DFT results

compound  space group  theory  result
monoclinic Ag4IrCu3  C2/m  SevenNet-0 (machine-learned potential)  unit cell volume (16 atoms) 248.3 Å³; volume per atom 15.52 Å³
trigonal Co2AlSi2  P-3m1  hybrid DFT (HSE06)  unit cell volume (Z = 1) 59.33 Å³
hexagonal Pd2Na  P6_3/mmc  DFT (PBE)  unit cell volume 439.5 Å³; number of atoms in the cell 24
triclinic Ag16Zn8SnSi7O32  P1  r2SCANh  unit cell volume (64 atoms) 842.2 Å³
KRbAl2S4  Pm  SG4  unit cell volume 243.9 Å³; number of atoms in the cell 8
trigonal NaVS2  P-3m1  DFT (PBE)  unit cell volume (Z = 1) 73.38 Å³
trigonal ZrSi3O8  P3m1  DFT (LDA)  unit cell volume (Z = 1) 233.9 Å³; volume per atom 19.49 Å³
orthorhombic Li13Cr5O18  Fdd2  r2SCAN+U+rVV10  unit cell volume (288 atoms) 2347 Å³; volume per atom 8.150 Å³
trigonal HfZrPtS6  P3m1  vdW-DF3-opt2  unit cell volume (9 atoms) 187.8 Å³; volume per atom 20.87 Å³
orthorhombic LaZr2Sn  Cmcm  DFT (r2SCAN)  unit cell volume 450.1 Å³; number of atoms in the cell 16; volume per atom 28.13 Å³
monoclinic CuAg3Cd2Ge2S4Se4  C2  PET-OMat-S (machine-learned potential)  unit cell volume 783.0 Å³; number of atoms in the cell 32; volume per atom 24.47 Å³
tetragonal Y2ScInN  P4/mmm  DFT (PBEsol)  unit cell volume (Z = 1) 100.8 Å³
triclinic Lu5ScSe4S4  P1  DFT (PBEsol)  unit cell volume 312.8 Å³; number of formula units Z 1
orthorhombic Mg2HgO3  Pmmn  r2SCAN+rVV10  unit cell volume (Z = 4) 298.1 Å³
tetragonal Cu2InAlTe4  I-4  HSE06+D3  unit cell volume 441.6 Å³; number of formula units Z 2
MnS2  P-3m1  r2SCAN+rVV10  unit cell volume (Z = 1) 54.69 Å³
hexagonal YMn6Sn2Ge4  P-6m2  MACE-MPA-0 (machine-learned potential)  unit cell volume 207.9 Å³; number of formula units Z 1
trigonal Hf2Zr2SnS10  P-3m1  PBE+D3(BJ)  unit cell volume (15 atoms) 327.3 Å³
monoclinic Zr2TiS6  C2/m  DFT (LDA)  unit cell volume 352.9 Å³; number of formula units Z 2
monoclinic Cs2CuAgCrTe4  Cm  r2SCAN+rVV10  unit cell volume (Z = 2) 555.1 Å³
cubic Au7Al  Fm-3m  hybrid DFT (HSE06)  unit cell volume (32 atoms) 552.5 Å³
tetragonal Ni3P  I-4  DFT (PBE)  unit cell volume (Z = 8) 351.7 Å³; volume per atom 10.99 Å³
rhombohedral Nb3MoSe8  R3m  r2SCAN+rVV10  unit cell volume (hexagonal axes, 36 atoms) 787.3 Å³
orthorhombic Nb2S5  Pmmn  r2SCAN+D3(BJ)  unit cell volume 387.6 Å³; number of atoms in the cell 14